First-principles data

Crystal & Symmetry & Functional & Result \\
\hline
L10 IrTa & - & r2SCAN meta-GGA & current spin polarization (I$_{maj}$ − I$_{min}$)/(I$_{maj}$ + I$_{min}$) 0.0 %; min. plasma freq. over all directions 7.63 eV; largest principal value of the plasma frequency tensor 7.67 eV; ρλ 6.4 10⁻¹⁶ Ω m²; resistivity × electron MFP, best axis 6.3 10⁻¹⁶ Ω m²; ρλ along the worst axis 6.8 10⁻¹⁶ Ω m² \\
BeWPaB & P2$_{1}$2$_{1}$2$_{1}$, no. 19 & DFT (PBEsol) & current spin polarization (I$_{maj}$ − I$_{min}$)/(I$_{maj}$ + I$_{min}$) 0.0 % \\
CsTl4Bi3 & R-3m & r2SCAN meta-GGA & current spin polarization (I$_{maj}$ − I$_{min}$)/(I$_{maj}$ + I$_{min}$) 0.0 %; largest principal value of the plasma frequency tensor 3.45 eV; ρλ 39.6 10⁻¹⁶ Ω m²; resistivity × electron MFP, best axis 26.6 10⁻¹⁶ Ω m²; v$_{F}$ (rms) 5.65 10⁵ m/s \\
Ir$_{2}$MgLi & Fm$\bar{3}$m, no. 225 & DFT (PBE) & current spin polarization (I$_{maj}$ − I$_{min}$)/(I$_{maj}$ + I$_{min}$) 0.0 % \\
ScPtAl & Pnma & r2SCAN meta-GGA & current spin polarization (I$_{maj}$ − I$_{min}$)/(I$_{maj}$ + I$_{min}$) 0.0 %; min. plasma freq. over all directions 2.84 eV; largest principal value of the plasma frequency tensor 4.21 eV; ρλ 17.8 10⁻¹⁶ Ω m²; resistivity × electron MFP, best axis 14.9 10⁻¹⁶ Ω m²; ρλ along the worst axis 29.3 10⁻¹⁶ Ω m² \\
IrSc$_{3}$ & Pnma, no. 62 & r2SCAN meta-GGA & current spin polarization (I$_{maj}$ − I$_{min}$)/(I$_{maj}$ + I$_{min}$) 0.0 %; min. plasma freq. over all directions 1.65 eV; largest principal value of the plasma frequency tensor 1.92 eV; ρλ 36.6 10⁻¹⁶ Ω m²; resistivity × electron MFP, best axis 31.7 10⁻¹⁶ Ω m²; ρλ along the worst axis 41.7 10⁻¹⁶ Ω m² \\
NiAs-type ScTe & - & r2SCAN+rVV10 & current spin polarization (I$_{maj}$ − I$_{min}$)/(I$_{maj}$ + I$_{min}$) 0.0 % \\
alpha-Ta$_{2}$C & P$\bar{3}$m1, no. 164 & r2SCAN+rVV10 & current spin polarization (I$_{maj}$ − I$_{min}$)/(I$_{maj}$ + I$_{min}$) 0.0 %; v$_{F}$ (rms) 6.33 10⁵ m/s; min. plasma freq. over all directions 3.79 eV; ρλ 21.9 10⁻¹⁶ Ω m²; resistivity × electron MFP, best axis 19.3 10⁻¹⁶ Ω m²; ρλ along the worst axis 23.4 10⁻¹⁶ Ω m² \\